First-principles data

DFT (PBEsol) run on Ba4 S12 Sn1 Te3 (space group Pm) (remark: doubtful: the cell and its end members may not have kept one structure) finished: E_mix (ref. BaTeS₃ and BaSnS₃, both Pnma) = 19.14 meV atom⁻¹